DFT results

PET-OMat-S (machine-learned potential) gives Cu7Sn3 (space group C2/m) (+3% uniaxial strain along [001], other dimensions held) a strain-induced change in total energy of 4.222 meV per atom and a uniaxial normal stress (compression negative) of 2.752 GPa.
r2SCAN predicts that PbCd2SeTe2 (space group #8) (-1.5% uniaxial strain along [010]) has a strain-induced change in total energy of 0.816 meV per atom and a uniaxial normal stress (compression negative) of -0.487 GPa.
PBEsol predicts that Te (space group P3121) (+2.4% uniaxial strain along [0001], other dimensions held) (remark: doubtful: it relaxed to a cell whose proportions differ from the given one's by over 8%) has a strain-induced change in total energy of 5.003 meV per atom and a uniaxial normal stress (compression negative) of 2.080 GPa.
r2SCAN gives Mg5PdIn2 (space group I4/mmm) (+1% biaxial strain in the (001) plane, other dimensions held) a strain-induced change in total energy of 1.586 meV per atom and an average in-plane stress (tensile positive) of 1.294 GPa.
r2SCAN predicts that β-BaCu2S2 (+1.5% uniaxial strain along [110]) has a strain-induced change in total energy of 0.759 meV per atom and a uniaxial normal stress (compression negative) of 0.931 GPa.
r²SCAN+D3(BJ) predicts that 2H-WSe2 (space group P63/mmc) (-3% uniaxial strain along [0001]) has a strain-induced change in total energy of 3.797 meV per atom and a uniaxial normal stress (compression negative) of -2.044 GPa.
r2SCAN predicts that LiCo2IO6 (space group #146) (+1.5% biaxial strain in the (10-10) plane) has a strain-induced change in total energy of 2.923 meV per atom and an average in-plane stress (tensile positive) of 3.468 GPa.
PBEsol+SOC predicts that potassium copper iridium hydride (K2CuIrH6) (space group #164) (-0.5% biaxial strain in the (0001) plane) has a strain-induced change in total energy of 0.117 meV per atom and an average in-plane stress (tensile positive) of -0.278 GPa.
HSE06 gives the Mn-Pt compound MnPt8 (space group #139) (+2.25% shear strain between [100] and [001]) (remark: doubtful) a strain-induced change in total energy of 2.973 meV per atom and a τ of 2.782 GPa.
optB88-vdW predicts that lanthanum gold selenide (LaAuSe2) (space group #58) (-1.5% biaxial strain in the (010) plane) has a strain-induced change in total energy of 1.298 meV per atom and an average in-plane stress (tensile positive) of -0.474 GPa.
SOGGA predicts that ordered Cd0.25Hg0.5Zn0.25Te (space group #82) (+0.8% biaxial strain in the (001) plane) has a strain-induced change in total energy of 0.530 meV per atom and an average in-plane stress (tensile positive) of 0.353 GPa.
optB88-vdW predicts that 3R graphite (carbon) (-0.75% uniaxial strain along [11-20]) has a strain-induced change in total energy of 1.556 meV per atom and a uniaxial normal stress (compression negative) of -7.706 GPa.
PET-OMat-S+D3(BJ) (machine-learned potential) predicts that RuIn3 (space group P42/mnm) (+1% biaxial strain in the (110) plane) has a strain-induced change in total energy of 2.274 meV per atom and an average in-plane stress (tensile positive) of 1.602 GPa.
MACE-MPA-0 (machine-learned potential) predicts that MgCdZnO3 (space group P-3m1) (-3% uniaxial strain along [0001]) has a strain-induced change in total energy of 6.443 meV per atom and a uniaxial normal stress (compression negative) of -6.059 GPa.
PET-MAD-S 1.6 (machine-learned potential) gives ordered Mg0.5Zn0.5O (space group #123) (+3% uniaxial strain along [110], other dimensions held) a strain-induced change in total energy of 6.520 meV per atom and a uniaxial normal stress (compression negative) of 6.851 GPa.
PET-MAD-S 1.6 (machine-learned potential) gives Cr3Si-type V3Ge (-1.5% uniaxial strain along [110]) a strain-induced change in total energy of 1.748 meV per atom and a uniaxial normal stress (compression negative) of -2.752 GPa.